* Dy₅As₄S [I4/m, No. 87]: phonons alone in r2SCAN, at 300 K electronic mean free path ℓ at T = 300 K from r²SCAN, with any spin–orbit coupling correction included 16.7 nm, phonon-limited electrical resistivity at 300 K (r2SCAN, including any spin-orbit correction) 18.71 μΩ-cm
* Sc₄Sb₃Te [Cmmm, No. 65]: the Boltzmann equation for a metal (on r2SCAN's electron-phonon coupling, with PBEsol's spin-orbit correction) electronic mean free path ℓ at T = 300 K from r²SCAN, with any spin–orbit coupling correction included 13.2 nm, phonon-limited electrical resistivity at 300 K (r2SCAN, including any spin-orbit correction) 20.18 μΩ-cm, ρ(300 K) for 8 nm × 8 nm wire (r2SCAN, SOC-corrected where applicable) 36.4 μΩ-cm, electron transport relaxation time τtr at 300 K (Drude model, r2SCAN, incl. any SOC correction) 20.9 fs, ratio of the resistivity along the least conductive direction to that along the most conductive 1.03, minimum eigenvalue of the electron-phonon resistivity tensor ρe-ph at 300 K 19.85 μΩ-cm